Calculated properties

[rev-vdW-DF2] In2GaP3 [Imm2]: unit-cell volume = 293.2 Å³, number of formula units Z = 2, volume per atom = 24.43 Å³
[DFT (PBE)] Li8SnWO8 [P-1]: unit-cell volume = 199.0 Å³, number of formula units Z = 1